DFT results

According to r²SCAN, TiV2O3 in P-3m1 has a cell volume of 59.10 Å³ and a number of atoms in the cell of 6.

At the MACE-MPA-0 (machine-learned potential) level, Ni4Co4CN in P4/mmm shows a unit cell volume of 101.6 Å³ and a number of atoms in the cell of 10.

At the GGA-PBEsol level, ordered CuGeS0.5Se1.5 in Cmmm shows a volume of the unit cell of 285.8 Å³ and a number of atoms in the cell of 16.

At the HSE level, Ag2HgGeS4 in Pc shows a unit cell volume of 374.9 Å³, a number of formula units Z of 2 and a volume per atom of 23.43 Å³.

According to DFT-LDA, VW2TiSi8 in P4/mmm has a volume of the unit cell (12 atoms) of 157.2 Å³ and a volume per atom of 13.10 Å³.

At the r²SCAN level, Hf3C2P in P-3m1 shows a unit cell volume (6 atoms) of 85.21 Å³.

According to r²SCAN, BaPd2Al in P63/mmc has a unit cell volume of 190.7 Å³, a number of atoms in the cell of 8 and a volume per atom of 23.84 Å³.

At the MACE-MPA-0 (machine-learned potential) level, Y2Pt2BiSb in R3m shows a unit cell volume (hexagonal axes) of 444.3 Å³ and a number of atoms in the cell of 18.

At the GGA-PBEsol level, SrSbO3 in Pm-3m shows a volume of the conventional unit cell (5 atoms) of 72.59 Å³.

At the r2SCAN+U level, BaEr2CoO5 in Immm shows a unit cell volume (Z = 2) of 243.0 Å³ and a volume per atom of 13.50 Å³.

At the r²SCAN level, defect chalcopyrite MnGa2Se4 shows a cell volume V (14 atoms) of 352.8 Å³.

According to HSE, CsIn4I5 in R-3m has a conventional cell volume (hexagonal axes) of 1393 Å³ and a number of atoms in the cell of 30.

At the GGA-PBE level, dolomite-type SrB2SnO6 shows a volume of the unit cell (hexagonal axes, 30 atoms) of 368.7 Å³.

According to r2SCAN+U, CeMnO(AsO4) in C2/c has a volume of the conventional unit cell of 542.7 Å³ and a number of atoms in the cell of 32.

At the r²SCAN level, rock-salt TiN in Fm-3m shows a unit cell volume of 76.21 Å³ and a number of formula units Z of 4.

According to r²SCAN, CoRuNi2Cu8 in I4/mmm has a volume of the conventional unit cell of 275.2 Å³, a number of atoms in the cell of 24 and a volume per atom of 11.47 Å³.

According to AM05, CuZn6 in Fm-3m has a cell volume V (Z = 4) of 408.5 Å³.

According to r2SCAN+rVV10, Na2Y2NpS6 in C2/m has a volume of the conventional unit cell of 537.0 Å³, a number of formula units Z of 2 and a volume per atom of 24.41 Å³.

At the PBE+U level, Ta3VO10 in Amm2 shows a unit-cell volume of 465.6 Å³ and a number of formula units Z of 2.

According to HSE, BiFeB2O6 in R-3 (remark: not the ground state) has a unit cell volume (hexagonal axes, Z = 3) of 324.6 Å³.

According to PET-OMAD-S (machine-learned potential), ordered AlP0.5As0.5 in P-4m2 has a unit cell volume (4 atoms) of 86.51 Å³ and a volume per atom of 21.63 Å³.

According to mBEEF, HfTa2NbC4 in P4/mmm has a volume of the conventional unit cell (Z = 1) of 89.73 Å³.

At the r2SCAN+rVV10 level, ordered CdTe0.25Se0.75 in P-43m shows a unit-cell volume of 239.1 Å³ and a number of atoms in the cell of 8.

According to r2SCAN+rVV10, Ca2SeS in R-3m has a cell volume V (hexagonal axes, 12 atoms) of 291.2 Å³.